Computed values

Task: estimate the r2SCAN result for orthorhombic Co$_{2}$P.
Answer: Drude plasma frequency 0.83 eV, RMS Fermi velocity 1.12 ×10⁵ m/s, ρ$_{0λ}$ product 85.8 ×10⁻¹⁶ Ω m², smallest principal plasma frequency 0.80 eV, highest plasma frequency ω$_{p}$ in any direction 0.86 eV and electrical resistivity times electron mean free path (ρ·λ) for transport along the best axis 80.5 ×10⁻¹⁶ Ω m²

Q: What does the RPA on formation and cohesion (on r2SCAN's orbitals) give for rock-salt SnTe [Fm$\bar{3}$m, #225] (remark: from white Sn)?
A: The RPA-calculated E$_{form}$ is -0.30 eV/atom.
Experiment gives it a formation enthalpy of -60.7 kJ/mol (298 K).

Q: What does r2SCAN give for rhombohedral Sr$_{6}$CdHfB$_{6}$O$_{18}$ [R$\bar{3}$, #148]?
A: The convex hull distance ΔE$_{hull}$ is 0.0 meV per atom, the cohesive energy E$_{c}$ is 6.33 eV/atom, the ρ is 4.83 g/cm^3 and the E$_{form}$ (SOC) is -2.999 eV/atom.

Q: What does r2SCAN+U give for monoclinic Mn$_{5}$O$_{8}$ [C2/m, #12]?
A: The dν/dP of the highest-wavenumber mode is 3.9 cm-1/GPa, the mode Grüneisen parameter of the highest-frequency phonon is 0.86, the min. Grüneisen γ (modes ≥ 50 cm-1) is 0.58 and the K$_{0}$ is 155 GPa.

Task: estimate the r2SCAN+U result for TiO [P1].
Answer: elastic constant C$_{11}$ 315 GPa, elastic constant C$_{12}$ 96.4 GPa, elastic constant C$_{13}$ 60.2 GPa, elastic constant C$_{22}$ 308 GPa, elastic constant C$_{23}$ 84.5 GPa and elastic constant C$_{33}$ 309 GPa

Q: What does r2SCAN give for orthorhombic PtIr$_{2}$Ca$_{2}$ [Immm, #71]?
A: The ratio of absorption cross-section to particle volume for a small sphere suspended in water at wavelengths of 400 to 700 nm is 14 μm²/μm³ and the ratio of absorption cross-section to particle volume for a small sphere suspended in water at wavelengths of 700 to 1350 nm is 4.7 μm²/μm³.

Q: What does r2SCAN give for the (210) face of tetragonal Fe$_{4}$PrB$_{4}$ [P4$_{2}$/n, #86]?
A: The specific surface energy is 2.11 J m⁻².

Task: estimate the r2SCAN+U result for monoclinic CoCaP$_{4}$O$_{12}$ [C2/c, #15].
Answer: Pugh's ductility index (B/G) 1.74, longitudinal sound velocity v$_{L}$ 5.63 km s⁻¹, transverse elastic wave velocity v$_{t}$ 3.22 km s⁻¹, average sound speed v$_{avg}$ 3.57 km s⁻¹, T$_{D}$ 454 K and κ$_{ph}$,min 1.2 W/m-K

Task: estimate the r2SCAN+rVV10 result for a neutral Ti vacancy in ScTiN [Pnma] (24-atom cell).
Answer: electronic DOS in a window of about ±0.4 eV centered on the Fermi energy 0.757 states/eV per atom

Q: What does HSE06 give for monoclinic AgBS$_{4}$O$_{14}$ [P2$_{1}$/c, #14]?
A: The calculated direct gap E$_{g}$^dir is 5.93 eV, the calculated band gap including spin-orbit coupling is 5.81 eV and the calculated smallest direct gap including spin–orbit coupling (SOC) is 5.81 eV.

Task: estimate the r2SCAN+rVV10 result for monoclinic YCeLi$_{2}$Te$_{4}$ [P2/m, #10].
Answer: atomic volume 29.6 Å³/atom

Task: estimate the HSE06 result for monoclinic LiPSeS$_{2}$ [C2/m, #12].
Answer: calculated bandgap energy 2.35 eV

Q: What does r2SCAN+rVV10 give for PtTb7I12 [R-3]?
A: The conduction-band density-of-states effective mass is 0.82 m₀, the conduction-band effective DOS at 300 K is 1.9e+19 per cm³, the CB1–CB2 separation within the CBM spin channel is 0.10 eV, the effective mass of holes is 5.5 m₀, the DOS effective mass m*$_{DOS}$ (holes) is 4.5 m₀ and the valence band effective density of states N$_{v}$ at 300 K is 2.4e+20 per cm³.

Q: What does r2SCAN+SOC give for holes in Li2Sb [P-62c] (remark: The undoped crystal's own electrons and holes change the coefficient by 10 μV/K or more up to 10²¹ per cm³ at 300 K, up to 10²¹ at 600 K and up to 10²¹ at 900 K, and the second set's often at heavier doping and lower temperature too. Those values, of which some even have their sign reversed, hang on the overlap, and on giving electrons and holes the same relaxation time. r2SCAN can close a real gap. HSE06 gives these bands no gap)?
A: The Seebeck coefficient (1e+18 cm⁻³ doping, 600 K) is 0 uV/K, the Seebeck coefficient (1e+19 cm⁻³ doping, 600 K) is 0 uV/K, the Seebeck coefficient (1e+20 cm⁻³ doping, 600 K) is 1 uV/K and the Seebeck coefficient (1e+21 cm⁻³ doping, 600 K) is 0 uV/K.

Q: What does r2SCAN give for La6Zn5Al [Cmmm]?
A: The heat of formation is -0.34 eV/atom.

Task: estimate the r2SCAN result for tetragonal SnAu$_{2}$Sr$_{3}$ [P4/mmm, #123].
Answer: ratio of absorption cross-section to particle volume for a small sphere suspended in water at wavelengths of 400 to 700 nm 35 μm²/μm³ and ratio of absorption cross-section to particle volume for a small sphere suspended in water at wavelengths of 700 to 1350 nm 6.1 μm²/μm³

Task: estimate the r2SCAN+U result for AcNiRuO6 [P312].
Answer: principal EFG component V$_{zz}$ at the Ru site 4.22 ×10²¹ V/m², Ru-site field-gradient asymmetry parameter 0.00, abs(C$_{Q}$) for Ru 46.9 MHz, highest pure quadrupole resonance frequency of ruthenium 14.1 MHz, principal EFG component V$_{zz}$ at the O site -7.92 ×10²¹ V/m² and O-site field-gradient asymmetry parameter 0.90

Q: What does HSE06+SOC give for orthorhombic HfCuTlSe$_{3}$ [Cmcm, #63]?
A: The intrinsic σ/τ at 600 K is 0.00011 ×10¹⁸ per Ω m s and the intrinsic σ/τ at 900 K is 0.0091 ×10¹⁸ per Ω m s.

Q: What does r2SCAN+rVV10 give for RbGa2Bi2 [I4/mmm]?
A: The Bader volume averaged over Rb sites is 31.2 Å^3, the Bader volume averaged over Ga sites is 22.8 Å^3 and the Bader volume averaged over Bi sites is 43.6 Å^3.

Task: estimate the HSE06 result for monoclinic Mn$_{2}$MoP$_{12}$ [C2/c, #15].
Answer: net magnetic moment μ 0.00 μB per atom

Task: estimate the r2SCAN+rVV10 result for Pm-3m FeCo(110) on P-6m2 WC(10-10).
Answer: ideal work of separation 4.86 J m⁻², shortest distance across the interface 1.89 Å and contact potential difference Φ(FeCo) − Φ(WC) -0.388 eV

Q: What does r2SCAN give for tetragonal Pt$_{2}$ZrCa [P4/mmm, #123]?
A: The calculated bandgap energy is 0.00 eV.

Task: estimate the r2SCAN+U result for orthorhombic Mn$_{2}$O$_{3}$F [Imma, #74].
Answer: convex hull distance ΔE$_{hull}$ 35 meV per atom and ρ 4.90 g/cm^3

Q: What does MVS give for the (110) face of tetragonal VN [I4$_{1}$md, #109] (7.5 Å thin film) (remark: doubtful: the gap is so narrow that the bands may be crossed or inverted)?
A: The calculated minimum direct band gap is 0.107 eV.

Task: estimate the r2SCAN result for tetragonal SnAlAgS$_{4}$ [I$\bar{4}$, #82] (remark: without LO-TO splitting).
Answer: highest phonon wavenumber at q = 0 (without LO–TO splitting) 447 1/cm

Task: estimate the M06-SX result for CaMn2O5 [Pmmn] (+2% uniaxial strain along [001]).
Answer: calculated bandgap energy 2.17 eV

Q: What does r2SCAN+rVV10 give for orthorhombic EuTlBr$_{3}$ [Cmcm, #63]?
A: The a-axis electron effective mass is 0.37 m₀, the effective electron mass in the b direction is 0.52 m₀ and the electron effective mass along c is 0.60 m₀.

Q: What does r2SCAN give for orthorhombic InY$_{2}$La [Imm2, #44]?
A: The CIE L* is 80, the a* value is 1, the yellowness (b*) is 3 and the colour coordinate C* (CIELAB) is 3.

Task: estimate the r2SCAN result for TiMnFeGa [F-43m].
Answer: heat of formation -0.27 eV/atom

Q: What does HSE06+SOC give for mobile electrons in hexagonal GaS [P$\bar{6}$m2, #187]?
A: The Seebeck coefficient (1e+18 cm⁻³ doping, 900 K) is -713 uV/K, the Seebeck coefficient (1e+19 cm⁻³ doping, 900 K) is -514 uV/K, the Seebeck coefficient (1e+20 cm⁻³ doping, 900 K) is -317 uV/K and the Seebeck coefficient (1e+21 cm⁻³ doping, 900 K) is -132 uV/K.

Q: What does PET-MAD-S 1.6 (machine-learned potential) give for monoclinic Sn$_{4}$CoPd$_{2}$ [C2/m, #12] (-3% (001) biaxial strain)?
A: The atomic volume is 19.3 Å³/atom.

Task: estimate the r2SCAN with HSE06 band edges result for a ruthenium vacancy in arsenopyrite-type RuSbS (in the growth regime where the defect forms most readily) (remark: further charges may be stable).
Answer: ΔH$_{f}$ (E$_{F}$ = E$_{VBM}$ + E$_{g}$/2) 2.26 eV